First-principles data

Compound & Space group & System & Theory & Result & experiment \\
\hline
GeSi$_{3}$ & P3m1 & +1.6% equibiaxial strain in (0001) & PBEsol & lowest optical phonon at the zone centre (negative if imaginary) 79.23 cm⁻¹; mean lattice thermal conductivity at 300 K 57.69 W/(m K); lattice thermal conductivity across the c axis at 300 K 67.86 W/(m K); mean lattice thermal conductivity at 300 K with a single isotope of each element 64.47 W/(m K) & Si0.75Ge0.25 (alloy, amorphous): thermal conductivity = 0.76 W/(m K) (298 K, cross-plane, sputtered film) \\
TaSCl$_{2}$ & C2/m & - & HSE06 & calculated least direct gap 0.48 eV & - \\